Calculated properties

| crystal | space group | system | theory | remark | result |
|---|---|---|---|---|---|
| TiWAl | Cmcm | using the VWAl cell parameters | DFT-HSE06 | - | calculated VBM–CBM gap 0.0 eV |
| CuInHfS4 | Imma | Hf on In's site, in the growth that favours it most | r²SCAN with HSE06 band edges | further charges may be stable | formation energy at the VBM for charge state +1 -1.28 eV; formation energy at the VBM for charge state 0 0.01 eV |
| La<sub>8</sub>Ag<sub>2</sub>In | C2/m | - | DFT-r2SCAN | - | hyperbolic bandwidth 0.00 eV; mean interband ε″ (800–2500 nm) 51 |
| zinc diphosphide | Pna2<sub>1</sub> | - | DFT-r2SCAN | - | cell length a 9.226 Å; cell parameter along the b axis 5.110 Å; c-axis length 5.006 Å |
| Cs<sub>5</sub>FeO<sub>4</sub> | P2<sub>1</sub>/c | - | r²SCAN+U+rVV10 | - | mean atomic volume 25 Å^3/atom |
| PuBr<sub>2</sub>Cl<sub>4</sub> | C2/m | - | r²SCAN+rVV10 | - | formation enthalpy -1.5 eV per atom |
| SrCrO4 | I41/a | interstitial H, in the growth that favours it most | r²SCAN with HSE06 band edges | - | formation energy at the VBM for charge state +1 -1.80 eV; formation energy at the VBM for charge state 0 0.81 eV |
| TlAgCa<sub>2</sub>Br<sub>6</sub> | R3 | - | r²SCAN+rVV10 | - | m<sub>e</sub>* (∥ ab) 0.64 mₑ; m<sub>e</sub>* along c 3.0 mₑ |
| Sc<sub>2</sub>NiCuGa<sub>4</sub> | Amm2 | - | DFT-r2SCAN | - | n(Sc 3d) per atom summed over filled states 1.9; DOS-weighted average of E − E<sub>F</sub> over occupied Sc 3d states -2.14 eV; n(Ni 3d) per atom summed over filled states 8.8; DOS-weighted average of E − E<sub>F</sub> over occupied Ni 3d states -2.22 eV; n(Cu 3d) per atom summed over filled states 9.6; DOS-weighted average of E − E<sub>F</sub> over occupied Cu 3d states -3.96 eV |
| hafnium carbodiimide | Pbcn | - | DFT-r2SCAN | - | mean on-site interatomic force constant (IFC) for Hf 328 N/m; mean on-site interatomic force constant (IFC) for C 917 N/m; mean on-site interatomic force constant (IFC) for N 546 N/m |
| CuGa2AsSe2 | I-4m2 | - | r²SCAN+rVV10 | - | formation enthalpy -0.5 eV per atom |
| BaSrBiI | R3m | temperature: 900, bands: hse06, carriers: electrons, doping: 19 | AMSET without the carriers' screening of phonons (r²SCAN's bands fitted to HSE06's, with spin-orbit coupling) | - | μ<sub>n</sub> at 900 K from AMSET 11 cm²/(V s); electron mobility μ<sub>e</sub> at 900 K along the second-highest-mobility axis (AMSET) 11 cm²/(V s); Fröhlich scattering fraction for electrons in the impurity-free crystal at 900 K 96 %; polar optical phonon scattering rate of electrons in the pure crystal at 900 K 351.4 per ps; μ<sub>e</sub> (n = 10¹⁹ cm⁻³, 900 K, AMSET) 11 cm²/(V s); σ (AMSET, n<sub>e</sub> = 10¹⁹ cm⁻³, T = 900 K) 18 S/cm |
| K<sub>2</sub>BaTa<sub>2</sub>O<sub>7</sub> | I4/mmm | P = 4 GPa | MACE-MPA-0 (machine-learned potential) | - | min. optical phonon freq. at Γ (imag. as negative) 67.45 cm⁻¹ |
| LaY<sub>2</sub>TaO<sub>7</sub> | Cmcm | - | DFT-r2SCAN | - | high-frequency dielectric constant 4.29; vibrational part of the static dielectric constant 23.9; refraction index 2.07; linear birefringence 0.035; electronic zero-frequency reflectivity R(0) 0.122; α<sub>el</sub> 18.9 Å³ per formula unit |
| C<sub>11</sub>H<sub>9</sub>ClCuN<sub>9</sub> | P2<sub>1</sub>/m | - | r²SCAN+rVV10 | - | main component V<sub>zz</sub> of the EFG tensor at Cu 8.73 ×10²¹ V/m²; η<sub>Q</sub>(Cu) 0.39; Cu quadrupolar coupling constant C<sub>Q</sub> (absolute value) 46.4 MHz; highest ν<sub>NQR</sub>(Cu) 23.8 MHz; main component V<sub>zz</sub> of the EFG tensor at Cl -9.53 ×10²¹ V/m²; η<sub>Q</sub>(Cl) 0.81 |
| Y<sub>3</sub>RhTe | P2<sub>1</sub>/m | - | r²SCAN+rVV10 | - | free-carrier plasma frequency 2.25 eV; square root of the mean-square Fermi velocity 2.94 ×10⁵ m/s; product of resistivity and mean free path 31.0 ×10⁻¹⁶ Ω m²; lowest plasma frequency ω<sub>p</sub> 1.86 eV; largest principal value of ω<sub>p</sub> 2.64 eV; resistivity scaling figure of merit ρλ for the best axis 23.9 ×10⁻¹⁶ Ω m² |
| BaPbPCl | Pmm2 | - | BEEF-vdW | - | mean atomic volume 33 Å^3/atom |
| Zr<sub>3</sub>AlO | Cmcm | - | DFT-r2SCAN | - | lightness in the CIE L*a*b* color space 76; color coordinate a* -1; CIELAB b* 2; CIE 1976 a,b chroma 2 |
| C13H8AgF3N2O3S2 | P-1 | - | r²SCAN+rVV10 | - | average Bader charge of F -0.68 e |
| MnAl<sub>3</sub>N<sub>4</sub> | P-43m | - | DFT-r2SCAN | - | B<sub>0</sub> 193 GPa |
| LaCdSi<sub>2</sub> | P-3m1 | - | PET-MAD-S 1.6 (machine-learned potential) | - | min. optical phonon freq. at Γ (imag. as negative) 50.75 cm⁻¹ |
| HfZr3S8 | R-3m | - | r²SCAN + SOC | The undoped crystal's own electrons and holes change the coefficient by 10 μV/K or more up to 10¹⁸ per cm³ at 900 K, and the second set's often at heavier doping and lower temperature too. Those values hang on the gap, and on giving electrons and holes the same relaxation time. r2SCAN usually makes a gap too narrow. HSE06 gives these bands a gap of 1.60 eV | thermoelectric power of the undoped crystal at 600 K -212 uV/K; thermoelectric power of the undoped crystal at 900 K -143 uV/K |
| Rb<sub>4</sub>Cu<sub>7</sub>Se<sub>7</sub> | C222<sub>1</sub> | - | r²SCAN+rVV10 | - | mean atomic volume 30 Å^3/atom |
| Na<sub>4</sub>UO<sub>5</sub> | I4/m | - | DFT-r2SCAN | - | mean atomic volume 13 Å^3/atom |
| U4Al7Si5 | I4/mmm | - | DFT-r2SCAN | - | resistivity–mean free path product along the worst axis 27.7 ×10⁻¹⁶ Ω m² |
| Zr3Ta2Ge3 | P63/mcm | - | DFT-r2SCAN | - | imaginary part of the dielectric constant due to interband transitions at 3 eV 14; imaginary part of the dielectric constant due to interband transitions at 5 eV 11 |
| BaAg<sub>2</sub>SnTeSe<sub>3</sub> | P1 | - | r²SCAN+rVV10 | - | energy separation ΔE to the next valence band 1.57 eV |
| BaZnB<sub>2</sub>O<sub>5</sub> | C2 | - | DFT-r2SCAN | - | high-frequency dielectric constant 2.88; vibrational part of the static dielectric constant 4.70; refraction index 1.70; linear birefringence 0.120; electronic zero-frequency reflectivity R(0) 0.067; α<sub>el</sub> 10.9 Å³ per formula unit |
| Co<sub>2</sub>AlSi<sub>2</sub> (11-20)/Ru (10-11), lattice match 4 | - | - | r²SCAN+rVV10 | - | work of separation (WoS) 4.54 J/m²; shortest interatomic distance across the interface 2.33 Å; CPD -0.0387 eV |
| platinum digermanide | Fm-3m | using the PtSn<sub>2</sub> cell parameters | DFT-r2SCAN | - | min. optical phonon freq. at Γ (imag. as negative) 71.69 cm⁻¹ |
| Ag<sub>15</sub>AuIn<sub>4</sub> | P4/mmm | - | DFT-r2SCAN | - | electronic density of states N(E<sub>F</sub>) with SO coupling 0.29 per eV per atom |
| ordered CoTe<sub>0.5</sub>Se<sub>1.5</sub> | C2/m | - | r²SCAN+rVV10 | - | exfoliation energy normalised by in-plane area 33.8 meV Å⁻²; exfoliation energy 121 meV/atom; exfoliation energy E<sub>exf</sub> with the layer frozen at its bulk geometry 46.6 meV Å⁻²; N(E<sub>F</sub>) of the monolayer 0.49 per eV per atom; single-layer work function Φ 5.38 eV |